According to vdW-DF, the Cu_Sn defect in cassiterite (tin(IV) oxide) (1 out of 8) (remark: doubtful: the moment doesn't fit the electron count, so bands are partly filled on this k-mesh) has a net μ_spin per cell of 0.854 μB and a largest single-site spin moment (m_max) of 0.358 μB.

At the PBEsol level, the Vac_Si^0 defect (site 2 of 2) in rhombohedral SnSi6C7 (R3, rhombohedral) (28-atom simulation cell) shows a net μ_spin per cell of 2 μB and a largest single-site spin moment (m_max) of 0.404 μB.

According to r2SCAN, the Nb_In defect in indium monoarsenide (Nb doping level: 12.5%) has a net μ_spin per cell of 1.969 μB and a largest single-site spin moment (m_max) of 1.300 μB.

According to r²SCAN+rVV10, the Ta_Sb defect (site 1 of 3) in trigonal SbTe (P-3m1, trigonal) (1 out of 18) has a net μ_spin per cell of 1.996 μB and a largest single-site spin moment (m_max) of 1.105 μB.

According to PBEsol, the Se_N defect in chalcopyrite-type CuPN2 (1 out of 20) has a net μ_spin per cell of 0.926 μB and a largest single-site spin moment (m_max) of 0.170 μB.

According to vdW-DF-cx, Mo substituting for Ag in AgInTe2 (I-42d) (25% Mo) (remark: doubtful: the moment doesn't fit the electron count, so bands are partly filled on this k-mesh) has a net μ_spin per cell of 0.564 μB and a largest single-site spin moment (m_max) of 0.407 μB.

According to PBEsol, a neutral Cu vacancy in RbCuC2 (P42/mmc) (32-atom cell) has a net μ_spin per cell of 0.996 μB and a largest single-site spin moment (m_max) of 0.125 μB.

At the AM05 level, the Nb_Bi defect in tetragonal scheelite bismuth vanadium tetraoxide (1 out of 4) shows a net μ_spin per cell of 2 μB and a largest single-site spin moment (m_max) of 0.766 μB.

According to PBEsol, Ti substituting for P in SrSnP2O8 (C2/m) (1 in 6) has a net μ_spin per cell of 1 μB and a largest single-site spin moment (m_max) of 0.407 μB.

According to r²SCAN+rVV10, Cl substituting for O (3-fold site) in V2O5 (C2/m) (1 in 20) has a net μ_spin per cell of 1 μB and a largest single-site spin moment (m_max) of 0.461 μB.

At the PBEsol level, the Mn_i^0 defect in rhombohedral CaMnF6 (R-3, rhombohedral) (32-atom simulation cell) shows a net μ_spin per cell of 19 μB and a largest single-site spin moment (m_max) of 4.077 μB.

According to MGGAC, the Pb_Cu defect in chalcopyrite CuBS2 (Pb doping level: 10%) (remark: doubtful) has a net μ_spin per cell of 0.256 μB and a largest single-site spin moment (m_max) of 0.043 μB.

According to optPBE-vdW, the Vac_In^0 defect (site 3 of 3) in monoclinic ordered In0.375Al0.625N (Cm, monoclinic) (48-atom simulation cell) has a net μ_spin per cell of 3.001 μB and a largest single-site spin moment (m_max) of 0.450 μB.

According to PBEsol+U, the Re_Pb defect in tetragonal lead(II) titanate (P4mm, tetragonal) (1 out of 8) has a net μ_spin per cell of 3 μB and a largest single-site spin moment (m_max) of 1.997 μB.

According to PBEsol, the Vac_Cl^0 defect in a sheet of CaPb2O2Cl2 (35-atom simulation cell) (remark: doubtful: the moment doesn't fit the electron count, so bands are partly filled on this k-mesh) has a net μ_spin per cell of 0.504 μB and a largest single-site spin moment (m_max) of 0.010 μB.

At the r²SCAN+rVV10 level, the Vac_Mg^0 defect in rhombohedral Li2MgMnF6 (R3, rhombohedral) (40-atom simulation cell) shows a net μ_spin per cell of 18 μB and a largest single-site spin moment (m_max) of 4.386 μB.